Calculated properties

Task: estimate the HSE12s result for La2Fe17 (R-3m).
Answer: net moment 2.49 μB per atom

Q: What does HSE06 hybrid DFT give for a N–Nb defect pair (NO–NbSn) in rutile SnO2 (#136)?
A: The binding energy (positive if they attract) (N_O(0) + Nb_Sn(+1) → N_O–Nb_Sn(+1)) is -0.15 eV and the binding energy (positive if they attract) (N_O(-1) + Nb_Sn(+1) → N_O–Nb_Sn(0)) is 0.94 eV.

Q: What does r2SCAN meta-GGA give for Ag12Zn3In (#123)?
A: The electrons per atom (filled shells, In 5p) is 2.7 and the band centre from the Fermi level (filled shells, In 5p) is -3.37 eV.

Task: estimate the r2SCAN meta-GGA result for CdPt3O6 (Cmmm).
Answer: shear modulus 77 GPa and Young's modulus 207 GPa

Task: estimate the r2SCAN meta-GGA result for Ba2OsO6 (Fm-3m).
Answer: energy above hull 42 meV/atom, cohesive energy 5.33 eV/atom, density 6.73 g/cm³ and formation energy with spin-orbit coupling -2.081 eV/atom

Task: estimate the r2SCAN + SOC result for Sr4SnS5 (#79).
Answer: r2SCAN gap with the coupling 2.18 eV

Q: What does r2SCAN+rVV10 shifted to the HSE06 gap give for K6OBr4 (#167)?
A: The refractive index at long wavelengths is 1.62, the electronic permittivity is 2.62, the refractive index at 589 nm is 1.65, the birefringence at long wavelengths is 0.000, the birefringence at 589 nm is 0.001 and the Abbe number is 28.

Task: estimate the r2SCAN+rVV10 with HSE06 band edges result for La incorporated on the Hg sublattice (LaHg) in HgCd3Te4 (#115) (Δμ at the growth limit of lowest defect ΔH_f).
Answer: formation energy with Fermi level in mid gap 1.36 eV